r2SCAN+rVV10 shifted to the HSE06 gap gives N2H8BeF4 (Pnma, orthorhombic) a refractive index at long wavelengths of 1.40, an electronic permittivity of 1.97, a refractive index at 589 nm of 1.41, a birefringence at long wavelengths of 0.016, a birefringence at 589 nm of 0.016 and a Abbe number of 120. When it is measured, the refractive index is 1.399 (middle principal value). r2SCAN shifted to the HSE06 gap predicts that ThCrSe3 (Pnma, orthorhombic) has a refractive index at long wavelengths of 2.95, an electronic permittivity of 8.69, a refractive index at 589 nm of 3.60, a birefringence at long wavelengths of 0.173, a birefringence at 589 nm of 0.592 and an onset of direct absorption at 1 per μm of 1.94 eV. r2SCAN+U shifted to the HSE06 gap predicts that VSr2F7 (P21/c, monoclinic) has a refractive index at long wavelengths of 1.53, an electronic permittivity of 2.35, a refractive index at 589 nm of 1.54, a birefringence at long wavelengths of 0.010, a birefringence at 589 nm of 0.011 and a Abbe number of 83. r2SCAN shifted to the HSE06 gap predicts that CdIrRbH6 (P312, trigonal) has a refractive index at long wavelengths of 1.91, an electronic permittivity of 3.63, a refractive index at 589 nm of 1.96, a birefringence at long wavelengths of 0.141, a birefringence at 589 nm of 0.165 and a Abbe number of 26. r2SCAN+rVV10 shifted to the HSE06 gap predicts that ThPbTe3 (P21/m, monoclinic) has a refractive index at long wavelengths of 3.63, an electronic permittivity of 13.2, a refractive index at 589 nm of 4.76, a birefringence at long wavelengths of 0.245, a birefringence at 589 nm of 0.397 and an onset of direct absorption at 1 per μm of 1.29 eV. r2SCAN shifted to the HSE06 gap predicts that CsPoF6 (R-3m, rhombohedral) has a refractive index at long wavelengths of 1.55, an electronic permittivity of 2.41, a refractive index at 589 nm of 1.58 and a birefringence at long wavelengths of 0.012. r2SCAN+rVV10 shifted to the HSE06 gap predicts that RbSCl3 (P-1, triclinic) has a refractive index at long wavelengths of 1.85, an electronic permittivity of 3.42, a refractive index at 589 nm of 1.91, a birefringence at long wavelengths of 0.447, a birefringence at 589 nm of 0.516 and a Abbe number of 19. r2SCAN+rVV10 shifted to the HSE06 gap predicts that BeHgTe2 (Pna21, orthorhombic) has a refractive index at long wavelengths of 2.96, an electronic permittivity of 8.75, a refractive index at 589 nm of 3.49, a birefringence at long wavelengths of 0.123, a birefringence at 589 nm of 0.238 and an onset of direct absorption at 1 per μm of 2.04 eV. r2SCAN+rVV10 shifted to the HSE06 gap gives CsRbCd2Sb2 (P-3m1) a refractive index at long wavelengths of 3.21, an electronic permittivity of 10.3, a refractive index at 589 nm of 3.41, a birefringence at long wavelengths of 1.292, a birefringence at 589 nm of 1.138 and an onset of direct absorption at 1 per μm of 0.77 eV. r2SCAN shifted to the HSE06 gap gives GaPdTiLi (F-43m, cubic) a refractive index at long wavelengths of 4.50, an electronic permittivity of 20.2, a refractive index at 589 nm of 5.00, an onset of direct absorption at 1 per μm of 1.67 eV, a computed onset above band gap of 0.54 eV and an onset of direct absorption at 10 per μm of 1.69 eV. r2SCAN+U shifted to the HSE06 gap predicts that V3Fe2CuO12 (P-1, triclinic) has a refractive index at long wavelengths of 2.33, an electronic permittivity of 5.42, a refractive index at 589 nm of 2.80, a birefringence at long wavelengths of 0.316, a birefringence at 589 nm of 1.135 and an onset of direct absorption at 1 per μm of 1.90 eV. r2SCAN shifted to the HSE06 gap gives cadmium pyroantimonate (Cd2Sb2O7) (Fd-3m, cubic) a refractive index at long wavelengths of 1.98, an electronic permittivity of 3.91, a refractive index at 589 nm of 2.03, an onset of direct absorption at 1 per μm of 3.22 eV, a computed onset above band gap of 0.96 eV and an onset of direct absorption at 10 per μm of 4.72 eV.